DFT results

1. orthorhombic Ru2Si3, Ru 3d5/2 core level: HSE06 hybrid DFT EB referred to the valence-band maximum (VBM) 278.26 eV
2. ZrS2 in P63mc, Zr 3d5/2 core level: HSE06 hybrid DFT EB referred to the valence-band maximum (VBM) 179.25 eV
3. SiS2 in P21/c, S 2p core level, reference: 2H-TaS2, in space group 194: r2SCAN meta-GGA EB referred to the valence-band maximum (VBM) 161.03 eV, core-level binding energy shift 0.22 eV, core-level shift in the initial-state approximation -0.92 eV, BE shift due to core-hole screening 1.14 eV
4. Ge(SeO3)2 in P21/c, Ge 3d core level, reference: germanium, in space group 227: r2SCAN meta-GGA EB referred to the valence-band maximum (VBM) 29.01 eV, core-level binding energy shift -0.35 eV, core-level shift in the initial-state approximation -1.36 eV, BE shift due to core-hole screening 1.02 eV
5. InAl2N3 in Cmc21, Al 2p3/2 core level: HSE06 hybrid DFT EB referred to the valence-band maximum (VBM) 70.68 eV
6. Hf2Pd2AlSb in I-42d, Hf 4f core level, reference: hafnium, in space group 194: r2SCAN meta-GGA EB referred to the valence-band maximum (VBM) 14.94 eV, core-level binding energy shift 0.74 eV, core-level shift in the initial-state approximation 0.55 eV, BE shift due to core-hole screening 0.19 eV
7. double perovskite Ba2InNbO6, O 1s core level: HSE06 hybrid DFT EB referred to the valence-band maximum (VBM) 526.17 eV
8. CaWO4 in I41/a, W 4f core level, reference: tungsten, in space group 229: r2SCAN meta-GGA EB referred to the valence-band maximum (VBM) 32.60 eV, core-level binding energy shift 1.20 eV, core-level shift in the initial-state approximation -0.78 eV, BE shift due to core-hole screening 1.98 eV
9. Mg2PN3 in Cmc21, P 2p3/2 core level: HSE06 hybrid DFT EB referred to the valence-band maximum (VBM) 130.66 eV
10. In2WO4 in P-3m1, O 1s core level: r²SCAN+U EB referred to the valence-band maximum (VBM) 529.66 eV
11. tellurobismuthite (Bi2Te3), Bi 4f7/2 core level: HSE06 hybrid DFT EB referred to the valence-band maximum (VBM) 156.14 eV